DFT results

compound & space group & case & theory & remark & result \\
\hline
ordered Sn$_{0.25}$Si$_{0.75}$ & P3m1 & uniaxial strain ε = -3% along [0001] & GW (G0W0 from r²SCAN) & doubtful & theoretical band gap 0.49 eV \\
B$_{10}$Sc$_7$Zn$_2$ & Cmmm & - & r²SCAN & - & density 4.10 g cm⁻³; energy above the convex hull of competing phases 27 meV atom⁻¹; E$_{coh}$ 5.67 eV atom⁻¹; D(E$_F$) 0.40 per eV per atom \\